First-principles data

Q: What does r2SCAN with spin–orbit coupling give for Cs3Na3PbBr8 (R-3m, rhombohedral)?
A: The energy separation of the spin-split valence bands is 0.00 meV, the k-linear spin-splitting coefficient of the valence band is 0.00 eV Å, the conduction-band spin splitting Δ_c is 0.00 meV and the spin-splitting strength α in the conduction band is 0.00 eV Å.

Q: What does r2SCAN with spin–orbit coupling give for Al3BN4 (Cm)?
A: The energy separation of the spin-split valence bands is 0.00 meV and the conduction-band spin splitting Δ_c is 0.00 meV.

Task: estimate the r2SCAN with spin–orbit coupling result for C8H8Cl4N4Pt (Cmce).
Answer: energy separation of the spin-split valence bands 0.00 meV, k-linear spin-splitting coefficient of the valence band 0.00 eV Å, conduction-band spin splitting Δ_c 0.00 meV and spin-splitting strength α in the conduction band 0.00 eV Å

Q: What does r2SCAN with spin–orbit coupling give for BaWO4 (I41/amd, tetragonal)?
A: The energy separation of the spin-split valence bands is 0.00 meV, the k-linear spin-splitting coefficient of the valence band is 0.00 eV Å, the conduction-band spin splitting Δ_c is 0.00 meV and the spin-splitting strength α in the conduction band is 0.00 eV Å.

Task: estimate the r2SCAN with spin–orbit coupling result for C14H10Li2O6 (P21/c, monoclinic).
Answer: energy separation of the spin-split valence bands 0.00 meV, k-linear spin-splitting coefficient of the valence band 0.00 eV Å, conduction-band spin splitting Δ_c 0.00 meV and spin-splitting strength α in the conduction band 0.00 eV Å

Task: estimate the r2SCAN with spin–orbit coupling result for C10H6Cl4GaNSe2 (P-1, triclinic).
Answer: energy separation of the spin-split valence bands 0.00 meV, k-linear spin-splitting coefficient of the valence band 0.00 eV Å, conduction-band spin splitting Δ_c 0.00 meV and spin-splitting strength α in the conduction band 0.00 eV Å

Q: What does r2SCAN with spin–orbit coupling give for BaCeMoN4 (P21/m, monoclinic)?
A: The energy separation of the spin-split valence bands is 0.00 meV, the k-linear spin-splitting coefficient of the valence band is 0.00 eV Å, the conduction-band spin splitting Δ_c is 0.00 meV and the spin-splitting strength α in the conduction band is 0.00 eV Å.

Q: What does r2SCAN with spin–orbit coupling give for Sr3YRhO6 (R-3c, rhombohedral)?
A: The energy separation of the spin-split valence bands is 0.00 meV, the k-linear spin-splitting coefficient of the valence band is 0.00 eV Å, the conduction-band spin splitting Δ_c is 0.00 meV and the spin-splitting strength α in the conduction band is 0.00 eV Å.

Task: estimate the r2SCAN with spin–orbit coupling result for Cs2TeO3 (P321).
Answer: energy separation of the spin-split valence bands 0.00 meV and conduction-band spin splitting Δ_c 0.00 meV

Task: estimate the r2SCAN with spin–orbit coupling result for TlTeF5 (Pnma, orthorhombic).
Answer: energy separation of the spin-split valence bands 0.00 meV, k-linear spin-splitting coefficient of the valence band 0.00 eV Å, conduction-band spin splitting Δ_c 0.00 meV and spin-splitting strength α in the conduction band 0.00 eV Å

Task: estimate the r2SCAN with spin–orbit coupling result for RbK2Sn2Cl7 (Imm2, orthorhombic).
Answer: energy separation of the spin-split valence bands 8 meV, k-linear spin-splitting coefficient of the valence band 0.32 eV Å, conduction-band spin splitting Δ_c 110 meV and spin-splitting strength α in the conduction band 1.4 eV Å

Q: What does r2SCAN with spin–orbit coupling give for La3Al5O12 (Ia-3d)?
A: The energy separation of the spin-split valence bands is 0.00 meV, the k-linear spin-splitting coefficient of the valence band is 0.00 eV Å, the conduction-band spin splitting Δ_c is 0.00 meV and the spin-splitting strength α in the conduction band is 0.00 eV Å.

Task: estimate the r2SCAN with spin–orbit coupling result for Ag2HgGeS4 (I-42m).
Answer: energy separation of the spin-split valence bands 0.00 meV, k-linear spin-splitting coefficient of the valence band 0.12 eV Å, conduction-band spin splitting Δ_c 0.00 meV and spin-splitting strength α in the conduction band 0.08 eV Å

Q: What does r2SCAN with spin–orbit coupling give for Ca5TiSn4(BO3)10 (P-1, triclinic)?
A: The energy separation of the spin-split valence bands is 0.00 meV, the k-linear spin-splitting coefficient of the valence band is 0.00 eV Å, the conduction-band spin splitting Δ_c is 0.00 meV and the spin-splitting strength α in the conduction band is 0.00 eV Å.

Task: estimate the r2SCAN with spin–orbit coupling result for Cs2PdBr3Cl (Amm2, orthorhombic).
Answer: energy separation of the spin-split valence bands 0.00 meV and conduction-band spin splitting Δ_c 0.00 meV

Q: What does r2SCAN with spin–orbit coupling give for C14H9Cl2N3O3S (P-1, triclinic)?
A: The energy separation of the spin-split valence bands is 0.00 meV, the k-linear spin-splitting coefficient of the valence band is 0.00 eV Å, the conduction-band spin splitting Δ_c is 0.00 meV and the spin-splitting strength α in the conduction band is 0.00 eV Å.